First-principles data

When CaBaB₂O₅ (#5) is calculated with DFT (r2SCAN), the volume of the unit cell is 243.7 Å³ and the number of formula units Z is 2.
When TiO₂-II (#60) is calculated with DFT-PBEsol, the cell volume V is 121.3 Å³ and the number of formula units Z is 4.
When K2AgAu2 (Immm) is calculated with DFT-PBEsol, the volume of the unit cell is 267.5 Å³ and the number of atoms in the cell is 10.
We ran MACE-MPA-0 (machine-learned potential) on AgY₂Ge (#38) and found that its unit-cell volume (8 atoms) is 194.9 Å³ and its volume per atom is 24.36 Å³.
We ran DFT-PBEsol on CaC₆ (#221) and found that its unit cell volume is 60.42 Å³, its number of atoms in the cell is 7 and its volume per atom is 8.632 Å³.
When Pt₃W (#139) is calculated with EAM (force field), the unit cell volume (8 atoms) is 127.1 Å³.
We ran DFT (r2SCAN) on WGeAs (#12) and found that its volume of the unit cell (12 atoms) is 202.4 Å³.
We ran DFT (r2SCAN) on ScLaGeO₅ (#15) and found that its unit-cell volume (Z = 4) is 432.3 Å³.
When HfTiN2 (Pmmn) is calculated with PET-OMat-S (machine-learned potential), the unit cell volume is 86.07 Å³ and the number of formula units Z is 2.
When PtCu3 (R-3m) is calculated with EAM (force field), the unit cell volume (hexagonal axes) is 148.1 Å³ and the number of atoms in the cell is 12.
When BaB₂PbO₆ (#148) is calculated with HISS, the unit cell volume (hexagonal axes, 30 atoms) is 401.9 Å³.
When Al₂GeS (#122) is calculated with DFT (LDA), the unit cell volume (16 atoms) is 338.8 Å³ and the volume per atom is 21.17 Å³.
We ran DFT-PBEsol on Cu₅Fe₃ (#10) (remark: doubtful) and found that its unit cell volume is 91.00 Å³, its number of formula units Z is 1 and its volume per atom is 11.38 Å³.
When Al₃RhMg₂ (#166) is calculated with vdW-DF-cx, the unit cell volume (hexagonal axes) is 305.9 Å³, the number of atoms in the cell is 18 and the volume per atom is 16.99 Å³.
We ran PET-OMAD-S (machine-learned potential) on GaAlTa₃Sc₃N₂ (#38) and found that its unit cell volume is 304.6 Å³ and its number of atoms in the cell is 20.
When InBiSeS₂ (#11) is calculated with r2SCAN+rVV10, the unit-cell volume (10 atoms) is 266.8 Å³.
We ran rev-vdW-DF2 on PbSe₂ (#140) and found that its unit cell volume (Z = 4) is 325.2 Å³.
When Al3Ga3N3P2As (P1) is calculated with DFT (r2SCAN), the unit cell volume (Z = 2) is 367.8 Å³.
When Sn₂NbTa₃Se₁₂ (#1) is calculated with hybrid DFT (HSE06), the unit cell volume is 481.8 Å³ and the number of formula units Z is 1.
We ran DFT-PBE on TaSi₂CGe₂ (#8) and found that its volume of the conventional unit cell is 209.5 Å³ and its number of formula units Z is 2.
When Al₃Rh (#187) is calculated with DFT-PBEsol, the volume of the conventional unit cell is 60.61 Å³, the number of atoms in the cell is 4 and the volume per atom is 15.15 Å³.
When CCl4 (P21/c) is calculated with r2SCAN+D4, the volume of the conventional unit cell (Z = 4) is 500.8 Å³.
When GaSi₂Sb (#111) is calculated with r2SCAN+rVV10, the conventional cell volume (Z = 8) is 765.8 Å³ and the volume per atom is 23.93 Å³.
We ran PET-OMat-S (machine-learned potential) on Be3N2 (P63/mmc) and found that its unit cell volume is 68.93 Å³, its number of atoms in the cell is 10 and its volume per atom is 6.893 Å³.
When Pb₅SSeTe₃ (#160) is calculated with DFT (LDA), the unit cell volume (hexagonal axes) is 882.0 Å³, the number of formula units Z is 3 and the volume per atom is 29.40 Å³.
When ErKTe₂ (#166) is calculated with optB86b-vdW, the volume of the unit cell (hexagonal axes, 12 atoms) is 412.4 Å³ and the volume per atom is 34.37 Å³.
We ran hybrid DFT (HSE06) on In2SnSTe2 (P3m1) and found that its volume of the unit cell (6 atoms) is 176.1 Å³.
We ran r2SCAN+U on orthorhombic CaVO3 (Pnma) and found that its unit cell volume is 215.4 Å³, its number of formula units Z is 4 and its volume per atom is 10.77 Å³.
When Al₂LaBaO₆ (#123) is calculated with DFT-PBEsol, the volume of the conventional unit cell (10 atoms) is 113.7 Å³.
We ran DFT (r2SCAN) on Ga₄Mo (#229) and found that its unit-cell volume (Z = 2) is 198.7 Å³.
When AlLi₅S₄ (#11) is calculated with DFT (r2SCAN), the volume of the unit cell is 332.8 Å³ and the number of atoms in the cell is 20.
We ran DFT (r2SCAN) on NbRh (Pmma) and found that its unit cell volume is 187.7 Å³ and its number of atoms in the cell is 12.